Calculations on rhombohedral ZnCo4Hf3 in R-3m, no. 166 with MACE-MPA-0 (machine-learned potential) yield an average volume per atom of 15 Å^3/atom.